La2CuGe (lanthanum copper germanide) [Fm-3m] / DFT (LDA) / mean atomic volume 24 Å³/atom
NdNi2C2 (neodymium nickel carbide) [Fddd] / DFT-PBE / unit-cell edge length a 5.878 Å / b 8.973 Å / unit-cell parameter c 9.148 Å
Cl2La4OS4 [Cmc21] / DFT-r2SCAN / mean atomic volume 24 Å³/atom
YAgS2 (yttrium silver sulfide) [P2/m] / DFT-r2SCAN / convex hull distance ΔE_hull 13 meV/atom / atomisation energy per atom 4.78 eV atom⁻¹ / volumetric mass density 4.64 g/cc
NbN deposited on GaN(000-1) / r2SCAN with HSE06 band edges (remark: this method failed its lab check) / n-type Schottky barrier height 1.95 eV / p-type Schottky barrier height 1.20 eV
Sc2InIrO8 (scandium indium iridium oxide) [Cmmm] / DFT-r2SCAN / mean-field estimate of the ordering temperature 176 K / Curie–Weiss temperature 176 K / spin-wave bandwidth 110 meV
BO4W [I41/amd] / DFT-r2SCAN / volumetric mass density 8.09 g/cc / energy relative to competing phases 104 meV/atom / atomisation energy per atom 6.52 eV atom⁻¹
Ti-Pt-Cu compound TiPtCu4 [F-43m], shear strain of +1.5% between the [110] and [001] directions / EAM (force field) / wavenumber of the lowest-lying optical phonon at the Brillouin zone centre (negative if imaginary) 46.43 1/cm
Cu-Au-Zn compound Cu3Au2Zn3 [Pmmm] / DFT-r2SCAN / CIE 1976 lightness 83 / a* value 12 / CIELAB b* 6 / chroma C* 13
film of RuS2(100) [Pa-3] on InP(100) [F-43m] / r2SCAN+rVV10 / ideal work of separation (W_sep) 1.44 J/m^2 / shortest interatomic distance across the interface 2.48 Å / interface dipole Δ 0.395 eV
Y-Zn-Sn compound YZnSn [P63/mmc], (0001) slab, Y-terminated, with Zn beneath and, on the other side, Zn-terminated, with Sn beneath / DFT-r2SCAN / mean surface energy γ 1.40 J/m^2 / average isotropic surface stress (positive = tensile) -0.4 N/m
BaYCl5 [C2/c] / r2SCAN+rVV10 / minimum Y–Cl interatomic distance 2.58 Å / minimum Ba–Cl interatomic distance 3.09 Å